Computed values

| Compound | Symmetry | System | Functional | Remark | Result | measured |
|---|---|---|---|---|---|---|
| CaMo₁₃P₉ (calcium molybdenum phosphide) | P6̄m2, #187 | - | r2SCAN | - | Drude plasma energy ħΩ_p 2.25 eV; root mean square (RMS) electron velocity on the Fermi surface 2.25 ×10⁵ m/s; ρ_0λ product 26.0 ×10⁻¹⁶ Ω m²; smallest intraband plasma frequency 1.88 eV; max. plasma freq. 2.84 eV; ρλ product along the best axis 16.9 ×10⁻¹⁶ Ω m² | - |
| ZnK₂GeSe₄ | I4̄2m, #121 | - | r2SCAN | - | density ρ 4.18 g/cc; formation energy with respect to competing phases 6 meV per atom; atomisation energy per atom 3.12 eV/atom | - |
| cubic gallium arsenide | - | - | PBE+D3 | - | frequency of the q = 0 transverse optical mode 264 cm-1 | zone-centre TO phonon = 8.06 THz (cubic) |
| Y-Cu-In compound YCuIn₂ | I4/mmm, #139 | - | r2SCAN+rVV10 | - | net magnetization 0.00 μB per atom | - |
| Pb2MnO2Cl2 | C2/m | - | r2SCAN+U+rVV10 | - | computed band-gap energy 2.14 eV | - |
| Nb-V-W compound NbVW₂ | Fm3̄m, #225 | - | PBEsol | - | elastic modulus C44 61.36 GPa; direction-averaged Drude plasma frequency 7.744 eV; ρ × λ (directional average) 6.680 10⁻¹⁶ Ω m²; VRH Poisson's ratio 0.361; polycrystalline longitudinal sound velocity 5.078 km s⁻¹; polycrystalline transverse sound velocity 2.365 km s⁻¹ | - |
| BiHSe₂O₆ | Cc, #9 | - | HSE06 | - | computed direct band gap 4.99 eV; computed E_gap with SO coupling 4.05 eV; computed min. direct gap (incl. SOC) 4.24 eV | - |
| Ba2Ti6O11N2 | Cm | - | r2SCAN | signs depend on the cell's orientation | piezoelectric stress coefficient e11 0.10 C/m²; piezoelectric stress coefficient e12 0.08 C/m²; piezoelectric stress coefficient e13 -0.18 C/m²; piezoelectric stress coefficient e15 0.18 C/m²; piezoelectric stress coefficient e24 0.63 C/m²; piezoelectric stress coefficient e26 0.05 C/m² | - |
| MgCdTe2 | I-42d | V on Mg's site | r2SCAN+rVV10 with HSE06 band edges | - | (0/+) defect level above the top of the valence band 1.13 eV; (0/+) defect level below the bottom of the conduction band 1.32 eV | - |
| Na–ZnO (0001) interface | - | - | r2SCAN | - | specific interface energy γ_i -0.54 J/m² | - |
| amorphous In38Ga32Zn30 oxide | - | - | r2SCAN | a learned potential made the glass | static dielectric constant ε_0 14.007 | - |
| LiAcNpO5 | C2/c | - | r2SCAN | - | electron m* (∥ c) 1.8 m_0 | - |
| ordered Mg₀.₂₅Cd₀.₇₅O | P4̄3m, #215 | chlorine replacing oxygen | r2SCAN with HSE06 band edges | further charges may be stable | (0/+) defect level above the top of the valence band 1.80 eV; (0/+) defect level below the bottom of the conduction band 0.03 eV | - |
| zinc dicyanamide | Pnma, #62 | - | r2SCAN and r2SCAN+rVV10 | has imaginary modes | ε_s 4.2 | - |
| Cr-Rh-Zn compound Cr₂Rh₃Zn | Pmmm, #47 | - | r2SCAN | - | electric field gradient V_zz at Cr -1.12 ×10²¹ V/m²; Cr-site field-gradient asymmetry parameter 0.04; Cr quadrupolar coupling magnitude 4.07 MHz; highest ν_NQR(Cr) 2.04 MHz; electric field gradient V_zz at Zn -1.09 ×10²¹ V/m²; Zn-site field-gradient asymmetry parameter 0.81 | - |
| Pt₂TiS₃Se₃ | Cm, #8 | -0.75% biaxial strain in the (001) plane | r2SCAN+D3(BJ) | - | longest S–X distance (X = first-shell neighbor) 2.513 Å; (001) out-of-plane strain 0.811 % | - |